Simulation summary

Calculations on NiCo2CuAl2 (P-4m2) with AM05 (remark: another spin order may be lower) yield a net magnetic moment of 1.23 μB per formula unit.
Calculations on CrAl2Li2SbO8 (Cm) with r2SCAN+U yield a net moment per formula unit of 0.00 μB.
With r2SCANh, we obtain for ReIn19Bi12O48 (C2) (remark: the magnetic order is undecided) a total magnetic moment of 2.00 μB per formula unit.
With PBE+U, we obtain for Co2SrAs2O8 (P-1) a total magnetization per formula unit of 0.00 μB.
With r2SCAN, we obtain for Ni3K8H12Br2 (Pm-3m) a total spin moment of 0.00 μB per formula unit.
Calculations on HfYLaSe5 (Cmc21) with r2SCAN+rVV10 yield a total magnetization per formula unit of 0.00 μB.
With r2SCAN, we obtain for Bi6Ba5KO18 (P3) a magnetic moment per formula unit of 0.00 μB.
With BLYP, we obtain for CoCu2O3 (Cmmm) (remark: not the ground state) a magnetic moment of 2.93 μB per formula unit.
With r2SCAN, we obtain for TlVH (P-1) a total magnetic moment of 0.00 μB/formula unit.
Calculations on CuSrTeO6 (P-31m) with PBEsol (remark: another spin order may be lower) yield a magnetic moment of 0.51 μB/formula unit.
Calculations on FePb (P6/mmm) with LDA (remark: another spin order may be lower) yield a net moment per formula unit of 2.03 μB.
With HSEsol, we obtain for ZnMnSb2O7 (C2) (remark: another spin order may be lower) a magnetic moment per formula unit of 4.99 μB.
Calculations on FeCaBaN2 (C2/m) with HSE06 (remark: other calculations of this phase find no net moment) yield a magnetic moment of 2.01 μB per formula unit.
Calculations on GaSr3Na3P4 (P63mc) with r2SCAN+rVV10 yield a total spin moment per formula unit of 0.00 μB.
With LDA, we obtain for ZnCoO2 (P3m1) (remark: other calculations of this phase find no net moment) a total magnetic moment of 2.74 μB/formula unit.
With r2SCAN, we obtain for Tc3MoLu2 (P63/mmc) a net moment per formula unit of 0.00 μB.